DFT results

Al<sub>5</sub>In<sub>2</sub>P<sub>5</sub>As<sub>2</sub> (R3m) | PBEsol | volume of the conventional unit cell (hexagonal axes) 945.5 Å³ | number of formula units Z 3
KO (Cmce) | WC | volume of the conventional unit cell (16 atoms) 293.6 Å³ | volume per atom 18.35 Å³
Zn<sub>3</sub>Hg<sub>3</sub>CdTe<sub>7</sub> (R3m) | r2SCAN | conventional cell volume (hexagonal axes, 42 atoms) 1363 Å³
Ga<sub>5</sub>AlAs<sub>6</sub> (Cm) | PET-MAD-S 1.6 (machine-learned potential) | unit cell volume (Z = 2) 547.9 Å³
Pb<sub>4</sub>Pt (Ccce) | PBE | conventional cell volume (20 atoms) 582.2 Å³ | volume per atom 29.11 Å³
EuIr4In2Ge4 (I-42m) | r2SCAN | conventional cell volume (Z = 2) 419.8 Å³
C₃H₇ClOSn (P2₁/c, no. 14) | r2SCAN+rVV10 | conventional cell volume (52 atoms) 573.6 Å³
SnIn<sub>2</sub>ZnP<sub>4</sub> (I-42m) | r2SCAN | unit cell volume (16 atoms) 386.7 Å³